[DFT-r2SCAN] Pt2Rh3W3 (Pmmm): mean atoms-in-molecules (AIM) charge on W = 0.91 e, mean atoms-in-molecules (AIM) charge on Rh = -0.33 e, mean atoms-in-molecules (AIM) charge on Pt = -0.86 e
[DFT-r2SCAN] Zr4AuC2Sb (P-6m2): mean atoms-in-molecules (AIM) charge on Zr = 1.69 e, mean atoms-in-molecules (AIM) charge on Au = -1.35 e, mean atoms-in-molecules (AIM) charge on C = -2.19 e, mean atoms-in-molecules (AIM) charge on Sb = -1.04 e
[DFT-r2SCAN] I3Na7O2 (I4/mmm): mean atoms-in-molecules (AIM) charge on Na = 0.85 e, mean atoms-in-molecules (AIM) charge on O = -1.62 e, mean atoms-in-molecules (AIM) charge on I = -0.89 e
[r²SCAN+rVV10] Ca(SH)2 (P-3m1): mean atoms-in-molecules (AIM) charge on Ca = 1.55 e, mean atoms-in-molecules (AIM) charge on H = 0.00 e, mean atoms-in-molecules (AIM) charge on S = -0.78 e
[DFT-r2SCAN] MnMoPd4 (P4/mmm): mean atoms-in-molecules (AIM) charge on Mo = 0.75 e, mean atoms-in-molecules (AIM) charge on Mn = 0.82 e, mean atoms-in-molecules (AIM) charge on Pd = -0.39 e
[DFT-r2SCAN] Ir2Sb2ScV (Pmn21): mean atoms-in-molecules (AIM) charge on Sc = 1.60 e, mean atoms-in-molecules (AIM) charge on V = 1.26 e, mean atoms-in-molecules (AIM) charge on Ir = -1.56 e, mean atoms-in-molecules (AIM) charge on Sb = 0.13 e
[r²SCAN+rVV10] Br6IrNa3 (P21/c): mean atoms-in-molecules (AIM) charge on Na = 0.88 e, mean atoms-in-molecules (AIM) charge on Ir = 0.73 e, mean atoms-in-molecules (AIM) charge on Br = -0.56 e
[DFT-r2SCAN] Hf4In5Sc (P4/mmm): mean atoms-in-molecules (AIM) charge on Sc = 1.20 e, mean atoms-in-molecules (AIM) charge on Hf = 0.79 e, mean atoms-in-molecules (AIM) charge on In = -0.87 e
[DFT-r2SCAN] B3Co7Sm2 (P6/mmm): mean atoms-in-molecules (AIM) charge on Sm = 1.44 e, mean atoms-in-molecules (AIM) charge on Co = -0.20 e, mean atoms-in-molecules (AIM) charge on B = -0.50 e
[DFT-r2SCAN] ordered Cr2Se1.5S1.5 (R3): mean atoms-in-molecules (AIM) charge on Cr = 1.33 e, mean atoms-in-molecules (AIM) charge on Se = -0.80 e, mean atoms-in-molecules (AIM) charge on S = -0.97 e
[DFT-r2SCAN] La3RhPdPtSn3 (P-6): mean atoms-in-molecules (AIM) charge on La = 1.48 e, mean atoms-in-molecules (AIM) charge on Rh = -1.06 e, mean atoms-in-molecules (AIM) charge on Pd = -1.17 e, mean atoms-in-molecules (AIM) charge on Pt = -1.58 e, mean atoms-in-molecules (AIM) charge on Sn = -0.21 e
[DFT-r2SCAN] NS2Y3 (P-3m1): mean atoms-in-molecules (AIM) charge on Y = 1.78 e, mean atoms-in-molecules (AIM) charge on N = -2.06 e, mean atoms-in-molecules (AIM) charge on S = -1.64 e
[DFT-r2SCAN] Mg2SnO4 (P4122): mean atoms-in-molecules (AIM) charge on Mg = 1.75 e, mean atoms-in-molecules (AIM) charge on Sn = 2.52 e, mean atoms-in-molecules (AIM) charge on O = -1.51 e
[DFT-r2SCAN] Sc3PdIn3Ge2 (P-62m): mean atoms-in-molecules (AIM) charge on Sc = 1.50 e, mean atoms-in-molecules (AIM) charge on Pd = -1.29 e, mean atoms-in-molecules (AIM) charge on In = -0.07 e, mean atoms-in-molecules (AIM) charge on Ge = -1.51 e
[r²SCAN+rVV10] Ba6Br3ClP2 (C2/m): mean atoms-in-molecules (AIM) charge on Ba = 1.28 e, mean atoms-in-molecules (AIM) charge on P = -1.96 e, mean atoms-in-molecules (AIM) charge on Br = -0.93 e, mean atoms-in-molecules (AIM) charge on Cl = -0.97 e
[DFT-r2SCAN] rock-salt LuSe (Fm-3m): mean atoms-in-molecules (AIM) charge on Lu = 1.65 e, mean atoms-in-molecules (AIM) charge on Se = -1.65 e
[DFT-r2SCAN] ordered Mg0.5Zn0.5Al3 (Amm2): mean atoms-in-molecules (AIM) charge on Mg = 1.55 e, mean atoms-in-molecules (AIM) charge on Zn = -0.72 e, mean atoms-in-molecules (AIM) charge on Al = -0.14 e
[r²SCAN+rVV10] BaSc2Te4 (Pnma): mean atoms-in-molecules (AIM) charge on Ba = 1.39 e, mean atoms-in-molecules (AIM) charge on Sc = 1.71 e, mean atoms-in-molecules (AIM) charge on Te = -1.20 e
[DFT-r2SCAN] Sr8Mn3N8 (C2/m): mean atoms-in-molecules (AIM) charge on Sr = 1.43 e, mean atoms-in-molecules (AIM) charge on Mn = 0.66 e, mean atoms-in-molecules (AIM) charge on N = -1.68 e
[DFT-r2SCAN] Ag2Ba5Sn (I4/mcm): mean atoms-in-molecules (AIM) charge on Ba = 0.99 e, mean atoms-in-molecules (AIM) charge on Ag = -1.32 e, mean atoms-in-molecules (AIM) charge on Sn = -2.24 e
[DFT-r2SCAN] SrEr2S4 (Pnma): mean atoms-in-molecules (AIM) charge on Sr = 1.56 e, mean atoms-in-molecules (AIM) charge on Er = 1.98 e, mean atoms-in-molecules (AIM) charge on S = -1.38 e
[DFT-r2SCAN] PdPt2Zn (P4/mmm): mean atoms-in-molecules (AIM) charge on Pd = -0.02 e, mean atoms-in-molecules (AIM) charge on Pt = -0.37 e, mean atoms-in-molecules (AIM) charge on Zn = 0.75 e
[DFT-r2SCAN] Al6MnTi (P4/mmm): mean atoms-in-molecules (AIM) charge on Ti = 0.88 e, mean atoms-in-molecules (AIM) charge on Mn = -0.88 e, mean atoms-in-molecules (AIM) charge on Al = 0.00 e
[DFT-r2SCAN] Pd5RhTi2 (Pbam): mean atoms-in-molecules (AIM) charge on Ti = 1.58 e, mean atoms-in-molecules (AIM) charge on Rh = -0.58 e, mean atoms-in-molecules (AIM) charge on Pd = -0.52 e
[DFT-r2SCAN] N2PtTi3 (P63/mmc): mean atoms-in-molecules (AIM) charge on Pt = -1.34 e, mean atoms-in-molecules (AIM) charge on Ti = 1.68 e, mean atoms-in-molecules (AIM) charge on N = -1.85 e
[DFT-r2SCAN] Ru3Y4Zn (P4/mmm): mean atoms-in-molecules (AIM) charge on Y = 1.51 e, mean atoms-in-molecules (AIM) charge on Ru = -1.70 e, mean atoms-in-molecules (AIM) charge on Zn = -0.92 e
[DFT-r2SCAN] La5Pb3Sb (P63/mcm): mean atoms-in-molecules (AIM) charge on La = 1.35 e, mean atoms-in-molecules (AIM) charge on Pb = -1.77 e, mean atoms-in-molecules (AIM) charge on Sb = -1.43 e
[DFT-r2SCAN] Cu5Hf2Zn5 (Pmmm): mean atoms-in-molecules (AIM) charge on Hf = 1.61 e, mean atoms-in-molecules (AIM) charge on Cu = -0.50 e, mean atoms-in-molecules (AIM) charge on Zn = -0.14 e
[r²SCAN+U] ZnFe(O2)F5 (Imma): mean atoms-in-molecules (AIM) charge on Zn = 1.54 e, mean atoms-in-molecules (AIM) charge on Fe = 2.17 e, mean atoms-in-molecules (AIM) charge on O = 0.00 e, mean atoms-in-molecules (AIM) charge on F = -0.74 e
[DFT-r2SCAN] RhW2 (I4/mmm): mean atoms-in-molecules (AIM) charge on W = 0.36 e, mean atoms-in-molecules (AIM) charge on Rh = -0.72 e
[DFT-r2SCAN] Al6Cu10Ga (P-31m): mean atoms-in-molecules (AIM) charge on Cu = -0.85 e, mean atoms-in-molecules (AIM) charge on Ga = -0.66 e, mean atoms-in-molecules (AIM) charge on Al = 1.53 e
[r²SCAN+rVV10] AsGe2Te3Y6 (C2/m): mean atoms-in-molecules (AIM) charge on Y = 1.74 e, mean atoms-in-molecules (AIM) charge on Ge = -2.13 e, mean atoms-in-molecules (AIM) charge on As = -1.93 e, mean atoms-in-molecules (AIM) charge on Te = -1.42 e